Calculated properties

| Crystal | Symmetry | System | Method | Result |
|---|---|---|---|---|
| V$_{4}$CN$_{3}$ | P2/m, No. 10 | cell parameters taken from Nb$_{4}$CN$_{3}$ | PBEsol+DMFT | electronic specific heat coefficient C$_{el}$/T 21.440 mJ/(mol K²) |
| CuSn$_{2}$Sb$_{3}$ | Cc, No. 9 | - | r2SCAN+rVV10, harmonic, at constant volume | C$_{v}$ (r2SCAN, harmonic, T = 298 K) 144.0 J/(mol K) |